The (100) face of ScPtIn2 [I4/mmm, no. 139] (11.2 Å film) was studied in PBEsol, where its workfunction equals 4.1 eV.